First-principles data

Calculations on hexagonal ordered InSe0.5S0.5 (#187) with PBE+D3(BJ) yield a volume of the conventional unit cell of 223.3 Å³ and a number of atoms in the cell of 8.
With r²SCAN, we obtain for orthorhombic CuCdPu2O8 (#65) a volume of the conventional unit cell (24 atoms) of 310.1 Å³.
With r2SCAN+rVV10, we obtain for monoclinic NaYSn2Br8 (#10) a unit cell volume (Z = 1) of 396.4 Å³.
With r²SCAN, we obtain for trigonal Ba3Hf2GeO9 (#164) a conventional cell volume of 203.6 Å³ and a number of atoms in the cell of 15.
With SevenNet-l3i5 (machine-learned potential), we obtain for InTaO4 (Cmc21) a volume of the unit cell (Z = 4) of 329.7 Å³.
With r2SCAN+rVV10, we obtain for Rb4BiSbCl12 (R-3m) a unit-cell volume (hexagonal axes) of 1586 Å³ and a number of formula units Z of 3.
With AM05, we obtain for tetragonal CsKRb2Mg4As4 (#107) a conventional cell volume of 696.1 Å³ and a number of formula units Z of 2.
Calculations on Ca3YSn8P8 (R-3m) with r²SCAN yield a volume of the unit cell (hexagonal axes) of 1479 Å³ and a number of atoms in the cell of 60.
Calculations on Cs4Mg2SnSi (Amm2) with PBE0-1/3 yield a conventional cell volume of 721.1 Å³ and a number of formula units Z of 2.
Calculations on monoclinic Pt4Ge2Bi3 (#12) with r²SCAN yield a unit cell volume (18 atoms) of 383.4 Å³.
Calculations on inverse Heusler Mn2RuSi (F-43m) with PBEsol (remark: doubtful) yield a conventional cell volume of 187.0 Å³ and a number of formula units Z of 4.
Calculations on tetragonal V2Se (#129) with HSE06+D3(BJ) yield a unit cell volume (6 atoms) of 84.88 Å³.
Calculations on monoclinic calcium metavanadate (CaV2O6) (#15) with PBEsol yield a cell volume V of 575.6 Å³, a number of formula units Z of 4 and a volume per atom of 15.99 Å³.
Calculations on triclinic Li6Be2O5 (#2) with r²SCAN yield a conventional cell volume of 221.3 Å³, a number of formula units Z of 2 and a volume per atom of 8.510 Å³.
With PBE, we obtain for tetragonal LiLuO2 (#141) a unit cell volume (16 atoms) of 195.9 Å³ and a volume per atom of 12.24 Å³.
Calculations on orthorhombic LiHg2InS4 (#31) with PBEsol yield a volume of the conventional unit cell (16 atoms) of 381.4 Å³.
Calculations on monoclinic RbOsNbO6 (#8) with r²SCAN yield a unit cell volume (Z = 4) of 549.7 Å³.
Calculations on trigonal Ag2GaAlO4 (#164) with r²SCAN yield a conventional cell volume of 92.00 Å³ and a number of formula units Z of 1.
Calculations on rhombohedral RbTl2TmI6 (#146) with r2SCAN+rVV10 yield a unit cell volume (hexagonal axes, 30 atoms) of 1376 Å³.
With WC, we obtain for orthorhombic Ti2SiGeO8 (#71) a unit cell volume of 230.7 Å³ and a number of formula units Z of 2.
Calculations on monoclinic Cu3MoO6 (#14) with r²SCAN yield a unit cell volume (40 atoms) of 508.4 Å³.
With r²SCAN, we obtain for monoclinic Sc6As2P3S (#12) a unit-cell volume of 460.6 Å³, a number of formula units Z of 2 and a volume per atom of 19.19 Å³.
Calculations on monoclinic Li2HgGeS2Se2 (#5) with PET-OMAD-S (machine-learned potential) yield a volume of the unit cell (Z = 2) of 357.7 Å³.
With r²SCAN, we obtain for monoclinic chromium diarsenide (CrAs2) (#12) a conventional cell volume of 181.2 Å³ and a number of atoms in the cell of 12.